Calculated properties

MgSc2S3 [P-3m1] was studied in r2SCAN with the coupling to phonons, where its electronic heat capacity coefficient calculated with r2SCAN, after any correction for spin-orbit interaction equals 9.72 mJ/(mol K²).

PdPt2Al3 [P4/mmm] (lattice parameters set to PdNi2Al3 values) was studied in r2SCAN+rVV10, where its D(E) averaged from about 0.2 eV below to about 0.2 eV above E_F equals 0.279 states/eV per atom.

Aluminum incorporated on the tin sublattice (Al_Sn) in Sr2CaSnTe4 [P2/m] (1 of 4 replaced) was studied in M08-HX (remark: doubtful: a hybrid seldom loses a moment, so this one has probably kept a false state from its start), where its theoretical largest spacing between adjacent energy levels near the Fermi level equals 1.593 eV, its theoretical highest occupied to lowest unoccupied eigenvalue gap equals 0.000 eV, its total spin magnetic moment of the cell equals 0.000 μB and its largest single-site spin moment (m_max) equals 0.000 μB.

Within r2SCAN+U+rVV10, RbCuAsCl6 [C2] is found to have a Rb 4p orbital occupancy per atom of 6.0, an occupied Rb 4p band center relative to the valence band maximum of -9.13 eV, a Cu 3d orbital occupancy per atom of 9.3, an occupied Cu 3d band center relative to the valence band maximum of -3.73 eV, an As 4s orbital occupancy per atom of 1.9 and an occupied As 4s band center relative to the valence band maximum of -8.95 eV.

Within r²SCAN, Mg3RhGa2 [Immm] is found to have a cell volume per atom of 18 A^3/atom.

Within r²SCAN, LaPdHg [P-62m] is found to have a λ_e-ph of 0.53, a percentage of the electron-phonon coupling constant λ from the three lowest branches of 18 %, a superconducting transition temperature of 0.88 K, a T_c (anisotropic) of 0.91 K, a Tc (McMillan) of 0.99 K and a T_c^AD of 1.0 K.

Within r²SCAN, SmAgIn2 [I4/mmm] (remark: 4f moments left out) is found to have a magnetic moment per atom of 0.0 μB per atom.

AgBO2 [C2/m] was studied in MVS, where its hole effective mass m_h* harmonically averaged over directions equals 2.033 m₀.